Simulation summary

- langasite-type Al<sub>3</sub>Ca<sub>3</sub>NbO<sub>14</sub>Si<sub>2</sub>: DFT (r2SCAN) m<sub>h</sub> (∥ ab) 12 m_e, m*<sub>h</sub>,∥c 2.6 m_e